{"formula": "Zn₂PtTi₂", "sg": "I4/mmm", "xc": "r2SCAN", "TN [K]": 243, "magnetic transition temperature (MFA) [K]": 462, "Curie–Weiss temperature [K]": 371, "total magnon bandwidth W_mag [meV]": 616, "largest spin-wave velocity [km/s]": 24}
{"formula": "MoVLiO₄Cl", "sg": "P2₁/m", "xc": "r2SCAN+U", "TN [K]": 50, "magnetic transition temperature (MFA) [K]": 83, "Curie–Weiss temperature [K]": -33}
{"formula": "Co₂Na₄K₂O₅", "sg": "P4₂/mnm", "xc": "r2SCAN", "TN [K]": 23, "magnetic transition temperature (MFA) [K]": 372, "Curie–Weiss temperature [K]": -377, "total magnon bandwidth W_mag [meV]": 34}
{"formula": "orthorhombic lithium iron(II) chloride", "sg": "Imma", "xc": "r2SCAN+U", "TN [K]": 8.8, "magnetic transition temperature (MFA) [K]": 15, "Curie–Weiss temperature [K]": 5.7, "total magnon bandwidth W_mag [meV]": 3.7, "largest spin-wave velocity [km/s]": 0.57, "lowest magnon velocity [km/s]": 0.27}